At the r2SCAN level, Pt2MnZr (Fm-3m) (remark: the magnetic order is undecided) shows a magnetic moment per formula unit of 0.00 μB.
At the r2SCAN level, RhNi6Fe3 (P21/m) shows a total magnetic moment of 14.32 μB/formula unit.